SrFeRhO6 (space group P312) by HSE06 → calculated minimum direct band gap 1.55 eV
AuGaTe2 (space group Ibam) by HSE06 → calculated minimum direct band gap 1.22 eV, theoretical density 6.73 g/cm^3, formation energy with respect to competing phases -30 meV atom⁻¹
Li3P7 (space group P2_12_12_1) by HSE06 → calculated minimum direct band gap 2.66 eV, calculated energy gap including spin-orbit interaction 2.53 eV
Rb2KZn2F7 (space group I4/mmm) by HSE06 → calculated minimum direct band gap 7.93 eV
CdS (space group I4/m) by HSE06 → calculated minimum direct band gap 2.32 eV, calculated energy gap including spin-orbit interaction 2.32 eV [lab value: CdS (P63mc): band gap = 2.4 eV (bulk); CdS (greenockite, P63mc): band gap = 2.4 eV]
Cu2RhSiS4 (space group I-42m) by HSE06 → calculated minimum direct band gap 1.16 eV, theoretical density 4.36 g/cm^3, formation energy with respect to competing phases 186 meV atom⁻¹
CoUO4 (space group Imma) by HSE06 → calculated minimum direct band gap 2.87 eV, calculated energy gap including spin-orbit interaction 2.62 eV
Bi4V2O11 (space group P1) by HSE06 → calculated minimum direct band gap 4.03 eV, calculated energy gap including spin-orbit interaction 3.59 eV, calculated direct band gap with SOC 3.71 eV